| Crystal | Symmetry | Functional | Relative energy of the rock-salt structure [meV atom⁻¹] |
|---|---|---|---|
| LiAt | F-43m | r2SCAN+rVV10 | -10 |